We ran r2SCAN with HSE06 band edges on amorphous Al2O3 with a crystalline Zr3Mo overlayer, with 7 interfacial O atoms per nm² (remark: a learned potential made the glass; doubtful) and found that its Schottky barrier to the valence band is 5.318 eV. When the Cr (100)–1L-BiOI interface is calculated with r2SCAN+rVV10 with HSE06 band edges (remark: this method failed a lab check: a barrier's change between two contacts, against spectra), the Schottky barrier to the valence band is 2.75 eV. We ran r2SCAN with hybrid band edges on amorphous Zn0.9Ta0.1O0.7N0.3 on GaN (remark: a learned potential made the glass) and found that its valence band discontinuity ΔEv (positive if higher in GaN) is 0.027 eV. We ran r2SCAN with HSE06 band edges on amorphous HfO2 with a LuNb overlayer (remark: a learned potential made the glass; doubtful) and found that its Schottky barrier to the valence band is 4.54 eV. We ran r2SCAN+rVV10 with HSE06 band edges on I41md NbAs(001) on Fm-3m PbS(100) (remark: this method failed a lab check: a barrier's change between two metals on one substrate) and found that its Schottky barrier to the valence band is 0.0227 eV. We ran r2SCAN with hybrid band edges on amorphous P0.8Nb0.2O2.5 on GaN (remark: a learned potential made the glass) and found that its valence band discontinuity ΔEv (positive if higher in GaN) is 0.62 eV. We ran r2SCAN with HSE06 band edges on amorphous HfO2 with a Pd3Ni overlayer (remark: a learned potential made the glass; doubtful) and found that its Schottky barrier to the valence band is 3.088 eV. We ran r2SCAN with hybrid band edges on the interface between amorphous Hf0.6In0.4O1.8 and GaN (remark: a learned potential made the glass) and found that its valence band discontinuity ΔEv (positive if higher in GaN) is 1.171 eV. We ran r2SCAN with hybrid band edges on the interface between amorphous Nb0.7Al0.3O2.2 and 1L-WSe2 (remark: a learned potential made the glass; this method failed its lab check) and found that its valence band discontinuity ΔEv (positive if higher in WSe2) is 4.133 eV. We ran r2SCAN with HSE06 band edges on amorphous Al2O3 with a crystalline HfMoN2 overlayer, with 7 interfacial O atoms per nm² (remark: a learned potential made the glass; doubtful) and found that its Schottky barrier to the valence band is 2.836 eV. When amorphous HfSiO4 with a Be overlayer is calculated with r2SCAN with HSE06 band edges (remark: a learned potential made the glass; doubtful), the Schottky barrier to the valence band is 4.86 eV. We ran r2SCAN with HSE06 band edges on Rh3Nb on amorphous HfSiO4 (remark: a learned potential made the glass; doubtful) and found that its Schottky barrier to the valence band is 4.258 eV. When the interface between amorphous TixHf1−xO2 (x = 0.8) and 1L-WSe2 is calculated with r2SCAN with hybrid band edges (remark: a learned potential made the glass; this method failed its lab check), the valence band discontinuity ΔEv (positive if higher in WSe2) is 3.11 eV. We ran r2SCAN with HSE06 band edges on amorphous HfSiO4 with a Ta3La overlayer (remark: a learned potential made the glass; doubtful) and found that its Schottky barrier to the valence band is 5.059 eV. When the interface between amorphous Mg0.8Zn0.2O0.73N0.18 and GaN is calculated with r2SCAN with hybrid band edges (remark: a learned potential made the glass), the valence band discontinuity ΔEv (positive if higher in GaN) is 0.576 eV. We ran r2SCAN with HSE06 band edges on amorphous HfO2 with a TiW overlayer (remark: a learned potential made the glass; doubtful) and found that its Schottky barrier to the valence band is 4.22 eV. When amorphous ZrO2 with a PdSi3 overlayer is calculated with r2SCAN with HSE06 band edges (remark: a learned potential made the glass; doubtful), the Schottky barrier to the valence band is 4.052 eV. We ran r2SCAN with HSE06 band edges on amorphous Al2O3 with an InZn overlayer (remark: a learned potential made the glass; doubtful) and found that its Schottky barrier to the valence band is 4.568 eV. When TiAl (001) [P4/mmm]/Bi2OS2 (001) [P4/nmm] is calculated with r2SCAN+rVV10 with HSE06 band edges (remark: this method failed a lab check: a barrier's change between two metals on one substrate), the Schottky barrier to the valence band is 1.77 eV. When the interface between amorphous Si0.6Ti0.4O1.22N0.52 and GaN is calculated with r2SCAN with hybrid band edges (remark: a learned potential made the glass), the valence band discontinuity ΔEv (positive if higher in GaN) is 0.053 eV. When crystalline Hf3TiN4 on amorphous Al2O3 with 4.5 O/nm² between them is calculated with r2SCAN with HSE06 band edges (remark: a learned potential made the glass; doubtful), the Schottky barrier to the valence band is 3.844 eV. We ran r2SCAN with hybrid band edges on the interface between amorphous Tb0.8Mg0.2O1.4 and GaN (remark: a learned potential made the glass; 4f levels left out) and found that its valence band discontinuity ΔEv (positive if higher in GaN) is 1.146 eV. When amorphous Al2O3 with a Fe3Bi overlayer is calculated with r2SCAN with HSE06 band edges (remark: a learned potential made the glass; doubtful), the Schottky barrier to the valence band is 3.95 eV.